Compound, Case, Functional, Remark, Result
Zn_Al or Zn_In at the In0.5Al0.5As/InP(001) interface, incorporated dose: 1.43x10^14 at/cm2, DFT (r2SCAN), -, bulk-to-interface segregation energy ΔE_seg (InP bulk reference) -0.08 eV; bulk-to-interface segregation energy ΔE_seg (In0.5Al0.5As bulk reference) -0.01 eV; site-energy difference ΔE (In0.5Al0.5As interior − InP interior) -0.07 eV
Ti5Si3(0001)/Si0.5Ge0.5(111) interface with Sn substituted for Ge or Si, incorporated dose: 1.88x10^14 at/cm2, hybrid DFT (HSE06), another sort of site lies lower; the contact is strongly strained; an idealized interface; the same calculation in r2SCAN failed its lab check, bulk-to-interface segregation energy ΔE_seg (Si0.5Ge0.5 bulk reference) -0.67 eV; bulk-to-interface segregation energy ΔE_seg (Ti5Si3 bulk reference) -0.86 eV; site-energy difference ΔE (Ti5Si3 interior − Si0.5Ge0.5 interior) 0.20 eV
substitutional Y on the Ti site at the C49-TiSi2(021)/Si(110) interface, incorporated dose: 0.6x10^14 at/cm2, DFT (r2SCAN), the contact is strongly strained; an idealized interface; this method failed its lab check, E_seg (bulk C49-TiSi2 → interface) -1.79 eV
F in an interstitial site at the interface between TiSi(111) and the Si(001) substrate, incorporated dose: 0.56x10^14 at/cm2, DFT (r2SCAN), another sort of site lies lower; a nearly equal site gives another shift; an idealized interface; this method failed its lab check, E_seg (from bulk Si) -1.96 eV; bulk-to-interface segregation energy ΔE_seg (TiSi bulk reference) -2.68 eV; ΔΦBn (doped − undoped) -0.03 eV